FeV₂O₆ (C2/c, monoclinic) by derived from displacements and Berry phases for the dielectric response (r2SCAN+U) → lowest polar transverse optical phonon frequency ωTO 82 cm⁻¹
TiTa₂Nb₃ (C2/m, monoclinic) by r2SCAN meta-GGA → distance between nearest niobium atoms 2.81 Å, shortest Ta–Nb distance 2.83 Å, shortest Ti–Nb distance 2.84 Å
AgTiNbO₅ (P1̄, triclinic) by r2SCAN+rVV10 → ρ 5.16 g/cc, decomposition energy (negative if stable) 22 meV per atom, atomization energy per atom 6.21 eV per atom
LiFe(SeO₄)Cl (P2₁/m, monoclinic) by r2SCAN+U → mean atoms-in-molecules (AIM) charge on Li 0.91 e, mean atoms-in-molecules (AIM) charge on Fe 1.52 e, mean atoms-in-molecules (AIM) charge on Se 3.00 e, mean atoms-in-molecules (AIM) charge on Cl -0.76 e, mean atoms-in-molecules (AIM) charge on O -1.17 e
Ca2PbSi3O9 (P-1) by r2SCAN meta-GGA → root-mean-square displacement of silicon atoms along a at 298 K 0.075 Å, r.m.s. amplitude of vibration of silicon parallel to the b axis at 298 K 0.077 Å, root-mean-square displacement of silicon along the c axis at 298 K 0.075 Å, root-mean-square displacement of oxygen atoms along a at 298 K 0.093 Å, r.m.s. amplitude of vibration of oxygen parallel to the b axis at 298 K 0.097 Å, root-mean-square displacement of oxygen along the c axis at 298 K 0.092 Å
ScInS₃ (R3c, rhombohedral) by DD-r2SCANH with spin-orbit coupling → DD-r²SCANH Eg(min. direct) − Eg(fundamental) 0.00 eV
BaPt₂SbAs (P2₁/m, monoclinic) by r2SCAN meta-GGA → shortest Pt–As distance 2.55 Å, shortest Pt–Sb distance 2.69 Å, shortest Ba–Pt distance 3.34 Å
BaAg₂GeSe₃S (P1, triclinic) by r2SCAN+rVV10 → elastic stiffness constant C45 0.9 GPa, elastic stiffness constant C46 2.4 GPa, elastic stiffness constant C56 -3.4 GPa
ScInZnSe₃ (010) surface (P2₁/m, monoclinic), slab thickness = 7.8 Å by HSEsol (remark: doubtful: it includes the strain energy of another functional's geometry) → surface energy σ 0.5 J/m2
Y₂Mo₄O₁₅ (P2₁/c, monoclinic), holes by HSE06 + SOC (remark: The holes are so heavy that they may hop rather than move in bands, which the calculation assumes) → maximum S²σ/τ at room temperature 4.7 ×10¹⁰ W/(m K² s)
Ag₃Al₅ (P2/m, monoclinic) by HSE06 hybrid DFT → mean density of states in a window of roughly ±0.2 eV centred on EF 0.263 states/eV per atom
MgZn₂S₃ (Cmc2₁, orthorhombic) by r2SCAN+rVV10 → ρ 3.41 g/cc, decomposition energy (negative if stable) 28 meV per atom, atomization energy per atom 3.59 eV per atom
junction between zinc oxide and Mg₀.₂₅Zn₀.₇₅O, pseudomorphic on Al₀.₃₇₅Ga₀.₆₂₅N(101̄0) by HSE06 + SOC → conduction band offset Ec(second layer) − Ec(first layer) 0.309 eV, calculated bandgap of the first layer 2.49 eV, calculated bandgap of the second layer 3.05 eV
Ag2In2GeO6 (C2/m) by MACE-MPA-0+D3(BJ) (machine-learned potential) → bulk modulus 79 GPa
Sm2Mn2Fe15 (R-3m) by r2SCAN meta-GGA → V/N 14 Å^3/atom
tantalum nitride (110)/1L-WSi₂N₄ contact by r2SCAN+rVV10 with HSE06 band edges (remark: the sheet didn't stay whole; this method failed a lab check: a barrier's change between two contacts, against spectra) → n-SBH 0.569 eV, p-SBH 2.13 eV